TaVCr (P4122)
functional: DFT-PBEsol
volume per atom: 14 A^3/atom

CaAu₂GeS₄ (I222, #23)
functional: r²SCAN+rVV10
distance to the convex hull: 59 meV per atom
cohesion energy: 4.02 eV/atom
density: 5.72 g/cc
formation energy E_f calculated with spin–orbit coupling (SOC): -0.732 eV/atom

YInS₂ (R-3m, #166)
functional: DFT-r2SCAN
lowest zone-center optical phonon frequency (negative if imaginary): 40.39 cm⁻¹

SnGe₄O₉ (C2, #5)
functional: DFT-r2SCAN
E_f: -1.7 eV/atom

Y₃Al₄Si₆ (P-3m1, #164)
functional: DFT-r2SCAN
yttrium 4d density of states at the Fermi energy per eV per yttrium atom: 0.52
aluminum 3p density of states at the Fermi energy per eV per aluminum atom: 0.12
silicon 3p density of states at the Fermi energy per eV per silicon atom: 0.14

Y3Sb2Te (Immm)
functional: r²SCAN+rVV10
G: 41 GPa
elastic modulus: 102 GPa

C10H8Br4CdN2 (P21/c), (11-2) surface, ending in H (out of C5H4Br) over CH (out of C3NH2), CBr (out of CdC4H2Br2), C (out of C3NH2), C2H (out of C5H4Br), N, HBr (out of HBr2) and Cd, from the bulk band edges
functional: r²SCAN+rVV10
surface ionization energy: 6.5 eV

Ti₆Pd₅Au (Cmmm, #65)
functional: DFT-r2SCAN
plasma frequency ω_p: 4.77 eV
rms band velocity at the Fermi level: 4.15 ×10⁵ m/s
product of electrical resistivity ρ and carrier mean free path λ: 9.49 ×10⁻¹⁶ Ω m²
ω_p,min: 4.43 eV
highest plasma frequency ω_p in any direction: 5.33 eV
resistivity–mean free path product along the best axis: 7.93 ×10⁻¹⁶ Ω m²

TiZnAl (Imma, #74)
functional: DFT-r2SCAN
g(E_F): 0.45 per eV per atom

MnCo₂Al₄(0001) surface (R-3m, #166)
functional: RPBE
C adsorption energy (RPBE): 2.72 eV

Sm₂ZrS₅ (Pnma, #62)
functional: DFT-r2SCAN
square root of the a-axis mean-square displacement of Sm at 298 K: 0.084 Å
Sm rms displacement from equilibrium along b, ⟨u_b²⟩^(1/2), at 298 K: 0.074 Å
root mean square atomic displacement (Sm, ∥ c, 298 K): 0.080 Å
square root of the a-axis mean-square displacement of Zr at 298 K: 0.077 Å
Zr rms displacement from equilibrium along b, ⟨u_b²⟩^(1/2), at 298 K: 0.074 Å
root mean square atomic displacement (Zr, ∥ c, 298 K): 0.072 Å

La₂GeI₂ (R-3m, #166)
functional: DFT-HSE06
calculated electronic band gap: 0.7 eV

CrRh₆In₅ (Cmmm, #65)
functional: DFT-r2SCAN
K_0: 172 GPa

Pm-3m Sc3InN(100) on Cmcm TiSi2(010)
functional: r²SCAN+rVV10
closest atomic contact across the interface: 2.67 Å

YPdHg (P-62m, #189)
functional: DFT-PBEsol
E_f: -0.8 eV/atom

full-Heusler Ru₂TiSn
functional: PET-OMATPES (a learned potential that was trained on r²SCAN), at its own relaxed structure and not DFT's
E_f: -0.6 eV/atom

Cd₄OS₃ (Pmn2₁, #31), V_{S} defect, Wyck. 2a, frac. coords. 0 0.15 0.61
functional: r²SCAN with HSE06 band edges
remark: further charges may be stable
ε(2+/0) − E_v: 1.45 eV
E_c − ε(2+/0): 0.32 eV

YZrOs4 (P63mc), (11-22) surface
functional: DFT-r2SCAN
surface energy: 2.5 J/m²

ordered Na₀.₇₅Li₀.₂₅AgCl₂ (R-3m, #166)
functional: r²SCAN + spin-orbit coupling
valence-band spin-splitting energy: 0.00 meV
linear spin-splitting coefficient for holes: 0.00 eV Å
spin-orbit-induced spin splitting in the conduction band: 0.00 meV
linear spin-splitting coefficient of the conduction band: 0.00 eV Å

KTi3Sb5 (P6/mmm)
functional: r²SCAN+rVV10
G: 10 GPa
elastic modulus: 27 GPa

HfNi₂Si₂ on top of GaAs (100)
functional: DFT-r2SCAN
energy per unit interface area: 1.08 J/m²

Mo₂Rh₅Ir (Amm2, #38)
functional: DFT-r2SCAN
elastic constant C11: 568 GPa
elastic constant C12: 200 GPa
elastic constant C13: 194 GPa
elastic constant C22: 517 GPa
elastic constant C23: 192 GPa
elastic constant C33: 519 GPa

ordered BCl₁.₅I₁.₅ (P-6, #174), external pressure of 0.5 GPa
functional: HSE06+D3
lowest zone-center optical phonon frequency (negative if imaginary): 29.87 cm⁻¹

K₂PuCl₆ (C2/m, #12)
functional: r²SCAN+U
distance to the convex hull: 17 meV per atom
density: 3.16 g/cc